Computed values

## Co₄Mn₃As₄ [R3m]
r2SCAN results
cell volume (hexagonal axes): 497.0 Å³
number of formula units Z: 3

## FeScSi [P-62m]
r2SCAN results
unit cell volume: 140.4 Å³
number of formula units Z: 3
volume per atom: 15.60 Å³

## SnPb₂SSe₂ [P-3m1]
r2SCAN results
unit cell volume: 166.8 Å³
number of formula units Z: 1

## Ir₅ZrP [P4/mmm]
vdW-DF3-opt2 results
volume of the unit cell: 105.6 Å³
number of formula units Z: 1

## SnGe₂SiO₈ [Immm]
PBEsol results
unit cell volume: 233.5 Å³
number of formula units Z: 2

## Mg2BeS3 [Cc]
r2SCAN+D3(BJ)-ATM results
unit-cell volume (24 atoms): 464.6 Å³
volume per atom: 19.36 Å³

## B₃GaAs₄ [P3m1]
SevenNet-0 (machine-learned potential) results
conventional cell volume (8 atoms): 126.6 Å³

## ordered In₀.₂Ga₀.₈As [R3m]
PET-OMat-S (machine-learned potential) results
volume of the unit cell (hexagonal axes, 30 atoms): 749.7 Å³